Calculated properties

At the r2SCAN level, scandium yttrium phosphide (ScY2P) in R-3m shows a density of 3.775 g/cm³, a mean distance to the nearest neighbour of 2.952 Å, a lattice constant a of 3.779 Å, a lattice constant c of 27.08 Å and a mean distance from the Sc site to its 12 nearest neighbours of 3.688 Å.
According to r2SCAN, BLaSe3 in Pna21 has a highest polar longitudinal frequency of 765 cm-1.
At the r2SCAN+rVV10 level, ordered Ba0.5Sr0.5InCl3 in R3 shows a quadrupole coupling size (Sr) of 29.3 MHz and a highest NQR line (Sr) of 4.89 MHz.
At the r2SCAN+rVV10 level, Cl2SiY2 in P-3m1 shows a rms displacement along one axis at 0 K (Y) of 0.040 Å, a rms displacement along one axis at 0 K (Si) of 0.050 Å and a rms displacement along one axis at 0 K (Cl) of 0.057 Å.